DFT results

Q: What does r2SCAN+rVV10 give for Ba1 Ce1 Li1 Se3 (space group Cmcm, No. 63)?
A: The conventional cell volume is 671.0 Å³, the number of atoms in the cell is 24 and the volume per atom is 27.96 Å³.

Q: What does PET-MAD-S 1.6 (machine-learned potential) give for Cu5AuAg2In6Sn2 (space group Fmm2)?
A: The volume of the conventional unit cell is 1218 Å³, the number of atoms in the cell is 64 and the volume per atom is 19.03 Å³.

Task: estimate the DFT-PBEsol result for ordered Hg₀.₆Cd₀.₄Se₀.₂Te₀.₈ (space group Cm, No. 8).
Answer: volume of the conventional unit cell 678.0 Å³ and number of atoms in the cell 20

Task: estimate the DFT (r2SCAN) result for C2 S2 U5 (space group R3̄m, No. 166).
Answer: cell volume (hexagonal axes) 498.1 Å³ and number of atoms in the cell 27

Task: estimate the WC result for Ba1 F1 Mg1 O4 P1 (space group C2/c, No. 15).
Answer: volume of the unit cell (32 atoms) 423.4 Å³

Q: What does DFT-PBE give for C1 N1 Nb1 Ti1 (space group P4/mmm, No. 123)?
A: The unit-cell volume is 41.92 Å³ and the number of atoms in the cell is 4.

Q: What does DFT (r2SCAN) give for Ga5 Hf1 Ru6 (space group Cmmm, No. 65)?
A: The unit cell volume is 336.7 Å³, the number of atoms in the cell is 24 and the volume per atom is 14.03 Å³.

Q: What does PBE+D3(BJ) give for SnCuO2 (space group P4mm)?
A: The cell volume (4 atoms) is 60.46 Å³.

Task: estimate the PET-OMat-S (machine-learned potential) result for stannite Cu2ZnSiTe4 (space group I-42m).
Answer: cell volume (16 atoms) 436.0 Å³

Task: estimate the hybrid DFT (HSE06) result for As1 Cu1 Zr3 (space group Cmcm, No. 63) (remark: doubtful: it relaxed to a cell whose proportions differ from the given one's by over 8%).
Answer: unit cell volume (Z = 4) 409.5 Å³

Q: What does DFT-PBEsol give for ordered Al₀.₅Ga₀.₅P (space group P4̄m2, No. 115)?
A: The unit cell volume (4 atoms) is 81.19 Å³.

Q: What does DFT-PBEsol give for Ni2AuZn (space group Cmmm)?
A: The unit-cell volume is 101.7 Å³, the number of atoms in the cell is 8 and the volume per atom is 12.71 Å³.